- Mg2CdZnTe4 (I-42m): PBEsol+D3 unit-cell volume 998.9 Å³, number of atoms in the cell 32
- hexagonal CdS: BEEF-vdW unit-cell volume 106.3 Å³, number of atoms in the cell 4, volume per atom 26.57 Å³